DFT results

KCuH2 (C2/m) by r2SCAN meta-GGA => lowest ω_opt(Γ) (< 0 if imaginary) 63.82 cm^-1, ε∞ (isotropic average) 4.086, directionally averaged long-wavelength refractive index 2.021
ordered W₀.₂₅Mo₀.₇₅ (Cmmm, No. 65) by r2SCAN meta-GGA => principal EFG component Vzz at the W site 2.74 ×10²¹ V/m², electric field gradient asymmetry η at the tungsten nucleus 0.96
xenotime TbPO₄, electrons by HSE06 hybrid DFT => S (300 K, doping 1e+18 cm⁻³) -667 μV K⁻¹, S (300 K, doping 1e+19 cm⁻³) -469 μV K⁻¹, S (300 K, doping 1e+20 cm⁻³) -275 μV K⁻¹, S (300 K, doping 1e+21 cm⁻³) -108 μV K⁻¹
Ir₄LaCaAs₄ (P4/mmm, No. 123) by GGA-PBEsol => V/N 18.9 Å³ per atom
Au₆AgCu₂ (C2/m, No. 12) by r2SCAN meta-GGA => imaginary part of the interband dielectric function at 0.5 eV 53, imaginary part of the interband dielectric function at 0.75 eV 19, imaginary part of the interband dielectric function at 1 eV 7.2, imaginary part of the interband dielectric function at 1.25 eV 3.6, imaginary part of the interband dielectric function at 1.5 eV 2.2, imaginary part of the interband dielectric function at 2 eV 5.1
AgBaSeBr (R3̄m, No. 166) by r2SCAN+rVV10 => CBM effective mass 0.35 m_0
ZrK₂F₄Br₂ (I4/mmm, No. 139) by DFT-LDA => ΔHf -3.07 eV/atom
Li2NiO3 (C2/m) by r2SCAN+U => crystallographic density Dx 4.24 g cm⁻³, energy above the lowest-energy combination of other phases -43 meV atom⁻¹